r²SCAN+rVV10 gives γ-indium monoselenide a mean phonon frequency (In) of 119 cm-1 and a mean phonon frequency (Se) of 142 cm-1.
r²SCAN+rVV10 predicts that ZrGa2PbCl8 (P2/m, #10) has an energy above hull of 100 meV/atom, a cohesive energy of 3.62 eV/atom, a density of 3.38 g/cm³ and a formation energy with spin-orbit coupling of -1.454 eV/atom.